Ag3Br3F [Cmcm] by r²SCAN+rVV10 → energy of formation -0.60 eV per atom
tetragonal MnB [I4$_{1}$/amd] by DFT (r2SCAN) → absorption of a small sphere in water (400 to 700 nm) 15 μm²/μm³, absorption of a small sphere in water (700 to 1350 nm) 4.3 μm²/μm³
hexagonal Tc$_{3}$N [P6$_{3}$/mmc] by DFT (r2SCAN) → calculated band gap 0.00 eV
hexagonal HfTi$_{2}$S$_{3}$ [P-62c] by DFT-PBEsol → volume 15.2 Å³ per atom
Ba2AlZrS5 [Cmc21] by r²SCAN+rVV10 → states at the Fermi level 0.25 per eV per atom
SrIr2 [Fd-3m] by DFT (r2SCAN) → mean phonon frequency (Sr) 144 cm-1, mean phonon frequency (Ir) 97 cm-1
cubic Cs$_{4}$SrCd$_{3}$F$_{12}$ [Im-3m] by DFT (r2SCAN) → energy above hull 11 meV/atom, cohesive energy 3.88 eV/atom, density 5.23 g/cm³
monoclinic C$_{3}$H$_{6}$CdO$_{6}$ [C2/c] by hybrid DFT (HSE06) → calculated least direct gap 6.03 eV, calculated band gap with spin-orbit coupling 6.02 eV
monoclinic InSbS [Cm] by r²SCAN+rVV10 → vibrational free energy (50 K) 27 meV/atom, vibrational free energy (100 K) 21 meV/atom, vibrational free energy (298 K) -39 meV/atom, vibrational free energy (600 K) -190 meV/atom, vibrational free energy (1000 K) -451 meV/atom
tetragonal Cs$_{2}$Te [I-42d] by r²SCAN+rVV10 → bulk modulus 9 GPa
K2AuPuO6 [I4/mmm] by DFT (r2SCAN) → electron mass (in the ab plane) 2.9 m_e
trigonal V$_{5}$Te$_{8}$ [P-3m1] by r²SCAN+rVV10 → resistivity times mean free path along worst axis 76.9 ×10⁻¹⁶ Ω m², spin polarisation of current -9 %
NiSi2 on Si(111), with segregated Zn by DFT (r2SCAN) → interface energy 0.37 J/m²
hexagonal Hf$_{6}$FeAl$_{2}$ [P-62m] by DFT (r2SCAN) → resistivity times mean free path along worst axis 39.6 ×10⁻¹⁶ Ω m²
AgMnTe3 [R-3] by r²SCAN+rVV10 → field gradient Vzz (Te) -18.9 ×10²¹ V/m², field gradient's asymmetry (Te) 0.57
tetragonal NpMn$_{2}$Si$_{2}$ [I4/mmm] by DFT (r2SCAN) → mean Bader charge (Np) 1.38 e, mean Bader charge (Mn) 0.32 e, mean Bader charge (Si) -1.00 e
cubic Zn$_{4}$P$_{6}$ON$_{12}$ [I-43m], O$_{\mathrm{N}}$ by r²SCAN with HSE06 band edges → emission width at 300 K (hole capture at charge 0) 0.65 eV
hexagonal BaBi [P-6m2] by SG4 → lowest optical phonon at the zone centre (negative if imaginary) 55.78 cm⁻¹
tetragonal Ba$_{2}$AgTeO$_{6}$ [I4/m], (1 0 1) surface, Ag-terminated, with O beneath, from the bulk band edges by hybrid DFT (HSE06) → surface ionization energy 4.93 eV
cubic Ca$_{3}$MgSe$_{4}$ [Pm-3m] by DFT-PBEsol → mean electron mass 0.17 electron masses
NiSb(0001) deposited on TaRu(111) by r²SCAN+rVV10 → shortest distance across 2.49 Å, contact potential -0.0802 eV
rhombohedral Sc$_{4}$Pd$_{3}$Sn [R-3m] by DFT (r2SCAN) (remark: metallic, and in good metals electrons carry most of the heat) → bulk over shear modulus 3.45, longitudinal sound speed 4.71 km/s, transverse sound speed 2.15 km/s, mean sound speed 2.43 km/s, Debye temperature 271 K, minimum lattice thermal conductivity 0.70 W/(m K)
orthorhombic Y$_{2}$Se$_{3}$ [Fddd], F$_{\mathrm{Se}}$, Wyckoff position 32h (0.12, 0.37, 0.21) by hybrid DFT (HSE06) → transition level above valence band (+1/0) 2.05 eV, transition level below conduction band (+1/0) 0.03 eV
trigonal ordered Hf$_{0.8}$Zr$_{0.2}$S$_{1.2}$Se$_{0.8}$ [P3m1] by BEEF-vdW → hole mass (harmonic mean over directions) 0.333 m_e